r²SCAN run on K3NpSi2O8 (C2/m) finished: me* (DOS) = 12 m₀, effective DOS Nc (T = 300 K) = 9.9e+20 cm^-3, energy difference from the first conduction band to the next with the same spin = 0.01 eV, energy offset to the CBM of the other spin channel = 0.57 eV, effective mass of holes = 14 m₀, hole DOS mass mdh = 7.2 m₀
r²SCAN run on trimagnesium diarsenate (P21/c) finished: me* (DOS) = 0.46 m₀, effective DOS Nc (T = 300 K) = 7.9e+18 cm^-3, E_CB2 − E_CB1 = 1.75 eV, effective mass of holes = 8.9 m₀, hole DOS mass mdh = 20 m₀, effective density of states in the valence band at 300 K = 2.2e+21 cm^-3
r²SCAN run on RbSrInO3 (Cmcm) finished: me* (DOS) = 0.39 m₀, effective DOS Nc (T = 300 K) = 6.1e+18 cm^-3, E_CB2 − E_CB1 = 2.87 eV, effective mass of holes = 2.7 m₀, hole DOS mass mdh = 6.5 m₀, effective density of states in the valence band at 300 K = 4.2e+20 cm^-3
r2SCAN+rVV10 run on monoclinic telluric acid (H6TeO6) finished: me* (DOS) = 0.60 m₀, effective DOS Nc (T = 300 K) = 1.2e+19 cm^-3, E_CB2 − E_CB1 = 0.82 eV, effective mass of holes = 15 m₀, hole DOS mass mdh = 17 m₀, effective density of states in the valence band at 300 K = 1.8e+21 cm^-3
r2SCAN+rVV10 run on CsAgCdCl4 (P21/m) finished: me* (DOS) = 0.46 m₀, effective DOS Nc (T = 300 K) = 7.8e+18 cm^-3, E_CB2 − E_CB1 = 1.39 eV, effective mass of holes = 2.6 m₀, hole DOS mass mdh = 7.1 m₀, effective density of states in the valence band at 300 K = 4.8e+20 cm^-3
r²SCAN run on HfPtSi (F-43m) finished: me* (DOS) = 2.3 m₀, effective DOS Nc (T = 300 K) = 9e+19 cm^-3, E_CB2 − E_CB1 = 0.44 eV, effective mass of holes = 0.65 m₀, hole DOS mass mdh = 3.3 m₀, effective density of states in the valence band at 300 K = 1.5e+20 cm^-3
r2SCAN+rVV10 run on Rb2La2US6 (C2/m) finished: me* (DOS) = 14 m₀, effective DOS Nc (T = 300 K) = 1.3e+21 cm^-3, energy difference from the first conduction band to the next with the same spin = 0.20 eV, hole DOS mass mdh = 21 m₀, effective density of states in the valence band at 300 K = 2.4e+21 cm^-3, separation of the two highest valence bands in the VBM spin channel = 0.01 eV
r2SCAN+U run on LiCo2O4 (P2/m) finished: me* (DOS) = 4.7 m₀, effective DOS Nc (T = 300 K) = 2.6e+20 cm^-3, energy difference from the first conduction band to the next with the same spin = 0.53 eV, effective mass of holes = 2.2 m₀, hole DOS mass mdh = 2.2 m₀, effective density of states in the valence band at 300 K = 8.2e+19 cm^-3
r²SCAN run on magnesium orthovanadate (Cmce) finished: me* (DOS) = 11 m₀, effective DOS Nc (T = 300 K) = 8.5e+20 cm^-3, E_CB2 − E_CB1 = 0.00 eV, effective mass of holes = 4.3 m₀, hole DOS mass mdh = 4.2 m₀, effective density of states in the valence band at 300 K = 2.2e+20 cm^-3
r2SCAN+rVV10 run on Rb2NaBP2 (C2/m) finished: me* (DOS) = 1.8 m₀, effective DOS Nc (T = 300 K) = 5.9e+19 cm^-3, E_CB2 − E_CB1 = 0.32 eV, effective mass of holes = 2.3 m₀, hole DOS mass mdh = 2.9 m₀, effective density of states in the valence band at 300 K = 1.2e+20 cm^-3
r2SCAN+rVV10 run on CsRbAgSb (Ama2) finished: me* (DOS) = 0.64 m₀, effective DOS Nc (T = 300 K) = 1.3e+19 cm^-3, E_CB2 − E_CB1 = 0.13 eV, effective mass of holes = 3.6 m₀, hole DOS mass mdh = 6.1 m₀, effective density of states in the valence band at 300 K = 3.8e+20 cm^-3
r²SCAN run on RbCuZnF6 (Imma) finished: me* (DOS) = 3.5 m₀, effective DOS Nc (T = 300 K) = 1.6e+20 cm^-3, energy difference from the first conduction band to the next with the same spin = 0.00 eV, effective mass of holes = 2.3 m₀, hole DOS mass mdh = 2.8 m₀, effective density of states in the valence band at 300 K = 1.2e+20 cm^-3
r²SCAN run on BiTeO4 (C2) finished: me* (DOS) = 1.0 m₀, effective DOS Nc (T = 300 K) = 2.6e+19 cm^-3, E_CB2 − E_CB1 = 0.20 eV, effective mass of holes = 1.4 m₀, hole DOS mass mdh = 3.6 m₀, effective density of states in the valence band at 300 K = 1.7e+20 cm^-3
r2SCAN+rVV10 run on In2TeSe4 (I4/m) finished: me* (DOS) = 0.59 m₀, effective DOS Nc (T = 300 K) = 1.2e+19 cm^-3, E_CB2 − E_CB1 = 0.99 eV, effective mass of holes = 1.6 m₀, hole DOS mass mdh = 8.9 m₀, effective density of states in the valence band at 300 K = 6.7e+20 cm^-3
r²SCAN run on Sr3Cu2Fe2O5S2 (I4/mmm) finished: me* (DOS) = 29 m₀, effective DOS Nc (T = 300 K) = 3.8e+21 cm^-3, energy difference from the first conduction band to the next with the same spin = 0.00 eV, effective mass of holes = 1.4 m₀, hole DOS mass mdh = 4.0 m₀, effective density of states in the valence band at 300 K = 2e+20 cm^-3
r2SCAN+rVV10 run on RbLaMgCl6 (P-31c) finished: me* (DOS) = 45 m₀, effective DOS Nc (T = 300 K) = 7.7e+21 cm^-3, E_CB2 − E_CB1 = 0.00 eV, effective mass of holes = 13 m₀, hole DOS mass mdh = 20 m₀, effective density of states in the valence band at 300 K = 2.3e+21 cm^-3
r2SCAN+rVV10 run on K3LaNp2Te6 (C2/m) finished: me* (DOS) = 0.92 m₀, effective DOS Nc (T = 300 K) = 2.2e+19 cm^-3, energy difference from the first conduction band to the next with the same spin = 0.07 eV, energy offset to the CBM of the other spin channel = 0.30 eV, effective mass of holes = 0.88 m₀, hole DOS mass mdh = 0.63 m₀
r²SCAN run on MgGaO(BO3) (Pnma) finished: me* (DOS) = 0.43 m₀, effective DOS Nc (T = 300 K) = 7.1e+18 cm^-3, E_CB2 − E_CB1 = 1.38 eV, effective mass of holes = 2.5 m₀, hole DOS mass mdh = 5.3 m₀, effective density of states in the valence band at 300 K = 3.1e+20 cm^-3
r²SCAN run on Cs2Eu(CO3)2 (R-3m) finished: me* (DOS) = 0.70 m₀, effective DOS Nc (T = 300 K) = 1.5e+19 cm^-3, energy difference from the first conduction band to the next with the same spin = 0.67 eV, energy offset to the CBM of the other spin channel = 0.36 eV, effective mass of holes = 41 m₀, hole DOS mass mdh = 23 m₀
r²SCAN run on RaMg2RuH8 (P42/mmc) finished: me* (DOS) = 0.70 m₀, effective DOS Nc (T = 300 K) = 1.5e+19 cm^-3, E_CB2 − E_CB1 = 0.37 eV, effective mass of holes = 5.1 m₀, hole DOS mass mdh = 11 m₀, effective density of states in the valence band at 300 K = 8.7e+20 cm^-3
r²SCAN run on CaCuF4 (I41/a) finished: me* (DOS) = 41 m₀, effective DOS Nc (T = 300 K) = 6.5e+21 cm^-3, energy difference from the first conduction band to the next with the same spin = 3.28 eV, hole DOS mass mdh = 48 m₀, effective density of states in the valence band at 300 K = 8.4e+21 cm^-3, separation of the two highest valence bands in the VBM spin channel = 0.00 eV
r²SCAN run on BaBe2Si2O7 (Pnma) finished: me* (DOS) = 0.45 m₀, effective DOS Nc (T = 300 K) = 7.6e+18 cm^-3, E_CB2 − E_CB1 = 0.45 eV, effective mass of holes = 8.0 m₀, hole DOS mass mdh = 11 m₀, effective density of states in the valence band at 300 K = 8.8e+20 cm^-3
r²SCAN run on RbBaZnF6 (Imma) finished: me* (DOS) = 16 m₀, effective DOS Nc (T = 300 K) = 1.6e+21 cm^-3, effective mass of holes = 5.6 m₀, hole DOS mass mdh = 14 m₀, effective density of states in the valence band at 300 K = 1.4e+21 cm^-3, separation of the two highest valence bands in the VBM spin channel = 0.13 eV
r2SCAN+U run on CsMn(HSO4)(SO4)·2H2O (P1) finished: me* (DOS) = 0.32 m₀, effective DOS Nc (T = 300 K) = 4.5e+18 cm^-3, energy difference from the first conduction band to the next with the same spin = 1.72 eV, energy offset to the CBM of the other spin channel = 0.20 eV, effective mass of holes = 10 m₀, hole DOS mass mdh = 7.9 m₀
r2SCAN+rVV10 run on C24H34Cl2N4NiO4P2S4 (P-1) finished: me* (DOS) = 17 m₀, effective DOS Nc (T = 300 K) = 1.7e+21 cm^-3, E_CB2 − E_CB1 = 1.10 eV, hole DOS mass mdh = 16 m₀, effective density of states in the valence band at 300 K = 1.6e+21 cm^-3, energy spacing of the two uppermost valence bands = 0.06 eV
r²SCAN run on Cd3ZnO4 (Pmn21) finished: me* (DOS) = 0.082 m₀, effective DOS Nc (T = 300 K) = 5.8e+17 cm^-3, E_CB2 − E_CB1 = 4.04 eV, effective mass of holes = 1.8 m₀, hole DOS mass mdh = 2.5 m₀, effective density of states in the valence band at 300 K = 9.9e+19 cm^-3
r2SCAN+rVV10 run on C11H14N4O2 (P1) finished: me* (DOS) = 11 m₀, effective DOS Nc (T = 300 K) = 8.6e+20 cm^-3, E_CB2 − E_CB1 = 0.05 eV, effective mass of holes = 11 m₀, hole DOS mass mdh = 9.9 m₀, effective density of states in the valence band at 300 K = 7.8e+20 cm^-3
r2SCAN+rVV10 run on C9H16O3 (P21) finished: me* (DOS) = 5.2 m₀, effective DOS Nc (T = 300 K) = 3e+20 cm^-3, E_CB2 − E_CB1 = 0.05 eV, effective mass of holes = 19 m₀, hole DOS mass mdh = 17 m₀, effective density of states in the valence band at 300 K = 1.7e+21 cm^-3
r2SCAN+rVV10 run on Ho2(CO3)(OH)4 (P21/c) finished: me* (DOS) = 0.64 m₀, effective DOS Nc (T = 300 K) = 1.3e+19 cm^-3, E_CB2 − E_CB1 = 0.29 eV, effective mass of holes = 8.2 m₀, hole DOS mass mdh = 11 m₀, effective density of states in the valence band at 300 K = 9.5e+20 cm^-3
r2SCAN+U run on HfMoO4 (I41/amd) finished: me* (DOS) = 2.3 m₀, effective DOS Nc (T = 300 K) = 8.6e+19 cm^-3, energy difference from the first conduction band to the next with the same spin = 0.00 eV, energy offset to the CBM of the other spin channel = 0.48 eV, effective mass of holes = 2.0 m₀, hole DOS mass mdh = 3.1 m₀
r2SCAN+rVV10 run on RbNa3Be4Cl12 (R32) finished: me* (DOS) = 0.46 m₀, effective DOS Nc (T = 300 K) = 7.8e+18 cm^-3, E_CB2 − E_CB1 = 0.73 eV, hole DOS mass mdh = 12 m₀, effective density of states in the valence band at 300 K = 1.1e+21 cm^-3, energy spacing of the two uppermost valence bands = 0.11 eV
r²SCAN run on PbZr3O4F6 (Fm-3m) finished: me* (DOS) = 3.6 m₀, effective DOS Nc (T = 300 K) = 1.7e+20 cm^-3, E_CB2 − E_CB1 = 0.51 eV, effective mass of holes = 0.86 m₀, hole DOS mass mdh = 0.85 m₀, effective density of states in the valence band at 300 K = 2e+19 cm^-3